DFT results

| formula | symmetry | theory | E_form [eV per atom] |
|---|---|---|---|
| Y2SiO4(CO3) | P-1, triclinic | r²SCAN | -3.11 |